Simulation summary

Q: What does PET-OMAD-S (machine-learned potential) give for Sc3CuIn2Al3 (space group #189) (remark: without LO-TO splitting)?
A: The maximum zone-center phonon frequency (no LO-TO splitting) is 328 1/cm.

Q: What does r2SCAN meta-GGA give for HfPdGa2 (space group P4/mmm)?
A: The ε1 at 633 nm is -1.7 and the imaginary part of the dielectric function at 633 nm is 18.

Q: What does r²SCAN+rVV10 give for TiTaBi2 (space group #12)?
A: The density is 11.94 g/cc, the ΔE vs. competing phases is 119 meV atom⁻¹, the cohesive energy is 4.62 eV per atom and the DOS at EF is 0.49 per eV per atom.

Q: What does r2SCAN meta-GGA give for CrSi2 (space group #70) (temperature: 300 K)?
A: The median MFP of heat-carrying phonons is 26 nm, the thermal-conductivity-weighted median phonon group velocity is 4.5 km/s and the τ_median of heat-conducting phonons is 6.8 ps.